SCAN gives A15 Mo3Ga a unit cell volume (Z = 2) of 119.6 Å³. MACE-MPA-0 (machine-learned potential) gives Ta3NiGe2Si2 (space group Pmm2) (remark: doubtful: it relaxed to a cell whose proportions differ from the given one's by over 8%) a unit cell volume of 123.3 Å³ and a number of formula units Z of 1. GGA-PBEsol gives InGaScAlO6 (space group No. 146) a cell volume V (hexagonal axes, 30 atoms) of 318.4 Å³ and a volume per atom of 10.61 Å³. HSE gives Al2Co5Ni (space group I4/mmm) (remark: doubtful) a volume of the unit cell of 189.4 Å³, a number of formula units Z of 2 and a volume per atom of 11.84 Å³. LAK gives InGa2B2P5 (space group No. 119) a unit cell volume (20 atoms) of 359.9 Å³. GGA-PBEsol gives RbKBi2P2O (space group No. 107) a cell volume of 376.2 Å³, a number of atoms in the cell of 14 and a volume per atom of 26.87 Å³. RPBE predicts that Co2Ni2GeSi3 (space group No. 6) has a unit cell volume of 100.7 Å³ and a number of formula units Z of 1. GGA-PBE gives TaVO5 (space group No. 8) a cell volume V (Z = 2) of 184.8 Å³ and a volume per atom of 13.20 Å³. PET-OMat-S (machine-learned potential) predicts that Cd3N2 (space group R-3c) has a cell volume V (hexagonal axes) of 487.0 Å³ and a number of atoms in the cell of 30. r2SCAN+rVV10 predicts that Bi2Se3 (space group No. 14) has a unit cell volume of 593.0 Å³ and a number of formula units Z of 4. r²SCAN predicts that MoPd2Au (space group No. 160) has a unit cell volume (hexagonal axes) of 188.2 Å³ and a number of atoms in the cell of 12. HSE gives Hf2Si (space group I4/mcm) a volume of the unit cell (Z = 4) of 224.2 Å³ and a volume per atom of 18.69 Å³. GGA-PBEsol predicts that ScAlSi2 (space group No. 164) has a volume of the conventional unit cell (Z = 2) of 139.3 Å³. r2SCAN+rVV10 predicts that BN (space group P-6m2) has a unit cell volume (4 atoms) of 34.96 Å³. PET-MAD-S 1.6 (machine-learned potential) gives N2H8AtCl (space group No. 216) a conventional cell volume of 587.8 Å³ and a number of formula units Z of 4. SevenNet-l3i5+D3(BJ) (machine-learned potential) predicts that rhombohedral LaAlO3 (space group R-3c) has a cell volume (hexagonal axes) of 327.2 Å³, a number of formula units Z of 6 and a volume per atom of 10.91 Å³. PBE+D3(BJ) gives NbSeTe (space group No. 187) a unit cell volume of 138.9 Å³ and a number of formula units Z of 2. EAM (force field) predicts that CuTaCo2 (space group P4/mmm) (remark: doubtful: it relaxed to a cell whose proportions differ from the given one's by over 8%) has a unit-cell volume (Z = 1) of 51.33 Å³ and a volume per atom of 12.83 Å³. vdW-DF2 gives Sr2Pd2SbAs (space group C2/m) a cell volume of 672.6 Å³ and a number of formula units Z of 4. HSE gives YHF2 (space group No. 11) a volume of the unit cell (Z = 4) of 183.7 Å³. PET-MAD-S 1.6 (machine-learned potential) predicts that BaAlSiH (space group No. 156) has a cell volume of 84.61 Å³, a number of formula units Z of 1 and a volume per atom of 21.15 Å³. GGA-PBEsol gives ZnPt (space group No. 198) a conventional cell volume of 114.1 Å³, a number of atoms in the cell of 8 and a volume per atom of 14.27 Å³. GGA-PBEsol gives Cd3Al3SbAs2Se3 (space group No. 8) a unit cell volume (Z = 2) of 628.1 Å³. PET-OMAD-S (machine-learned potential) gives PbSi2Ge3 (space group No. 21) a unit cell volume (Z = 4) of 580.0 Å³. MEAM (force field) predicts that MnCoNi6 (space group Pmm2) has a unit cell volume of 89.37 Å³ and a number of atoms in the cell of 8. PET-OMat-S (machine-learned potential) gives SrPb5Te6 (space group No. 12) a unit cell volume (24 atoms) of 863.0 Å³. r²SCAN predicts that Sr4PdAg3 (space group No. 166) has a cell volume V (hexagonal axes, Z = 3) of 683.0 Å³. r²SCAN predicts that HfSiO4 (space group No. 141) has a unit-cell volume of 256.4 Å³ and a number of formula units Z of 4. r²SCAN predicts that CaRhFeGe2 (space group No. 119) (remark: doubtful) has a unit cell volume of 175.7 Å³, a number of formula units Z of 2 and a volume per atom of 17.57 Å³. PET-OMAD-S (machine-learned potential) predicts that Cu2GeS3 (space group No. 44) has a cell volume (12 atoms) of 215.1 Å³. r²SCAN gives RbNaCrO4 (space group No. 159) a volume of the conventional unit cell of 258.4 Å³ and a number of atoms in the cell of 14. r²SCAN gives Nb3VO8 (space group No. 115) a cell volume V (12 atoms) of 146.5 Å³.